DFT results

## Co4PtRh in Cmcm, no. 63
DFT (r2SCAN) results
DOS at EF with SOC: 0.70 per eV per atom
E_coh (SOC): 4.86 eV atom⁻¹

## Rh5Sc2Si2Sn in P4/mbm, no. 127
DFT (r2SCAN) results
DOS at EF with SOC: 0.40 per eV per atom

## SnSiP3 in Pnma
DFT (r2SCAN) results
DOS at EF with SOC: 0.25 per eV per atom

## AuFe2Pd8 in Immm, no. 71
DFT (r2SCAN) results
DOS at EF with SOC: 0.49 per eV per atom

## Sc3Ru2Pt in P4/mmm
DFT (r2SCAN) results
DOS at EF with SOC: 0.40 per eV per atom
E_coh (SOC): 5.78 eV atom⁻¹

## Ag4AuF5 in Immm, no. 71
DFT (r2SCAN) results
DOS at EF with SOC: 0.09 per eV per atom

## PdPt2B in Cmcm
DFT (r2SCAN) results
DOS at EF with SOC: 0.42 per eV per atom

## Ir4Sn6Sr in I-42m, no. 121
DFT (r2SCAN) results
DOS at EF with SOC: 0.18 per eV per atom

## Ge2IrRuYb in I-4m2, no. 119
DFT (r2SCAN) results
DOS at EF with SOC: 1.30 per eV per atom

## Pt5B in P21/c
DFT (r2SCAN) results
DOS at EF with SOC: 0.65 per eV per atom
E_coh (SOC): 5.41 eV atom⁻¹

## BiO7Ru2 in I2_12_12_1, no. 24
DFT (r2SCAN) results
DOS at EF with SOC: 0.18 per eV per atom

## YTa2Fe9 in R-3m
DFT (r2SCAN) results
DOS at EF with SOC: 0.48 per eV per atom
E_coh (SOC): 5.09 eV atom⁻¹

## AgAuZn4 in C2/m, no. 12
DFT (r2SCAN) results
DOS at EF with SOC: 0.21 per eV per atom

## Fe8Nb3Sn in P3m1, no. 156
DFT (r2SCAN) results
DOS at EF with SOC: 0.84 per eV per atom

## Fr4Rb3F8 in C2/m
DFT (r2SCAN) results
DOS at EF with SOC: 0.52 per eV per atom

## Ca7Pt2Ag2 in Imm2
DFT (r2SCAN) results
DOS at EF with SOC: 0.50 per eV per atom

## CuLi2Sn2 in I4_1/amd, no. 141
DFT (r2SCAN) results
DOS at EF with SOC: 0.25 per eV per atom

## Al3BTa3 in Fd-3m, no. 227
DFT (r2SCAN) results
DOS at EF with SOC: 0.32 per eV per atom
E_coh (SOC): 6.06 eV atom⁻¹

## AsSiTe2Zr2 in P-4m2, no. 115
r2SCAN+rVV10 results
DOS at EF with SOC: 0.23 per eV per atom

## CaGaIr in Imma, no. 74
DFT (r2SCAN) results
DOS at EF with SOC: 0.50 per eV per atom

## Co2Ir2Ni5 in P-1, no. 2
DFT (r2SCAN) results
DOS at EF with SOC: 1.04 per eV per atom
E_coh (SOC): 4.97 eV atom⁻¹

## Rh5Si2SnY2 in P4/mbm, no. 127
DFT (r2SCAN) results
DOS at EF with SOC: 0.44 per eV per atom

## Mo6ScW5 in Immm, no. 71
DFT (r2SCAN) results
DOS at EF with SOC: 0.52 per eV per atom

## GaIrRh2Y4 in P4/mmm, no. 123
DFT (r2SCAN) results
DOS at EF with SOC: 0.57 per eV per atom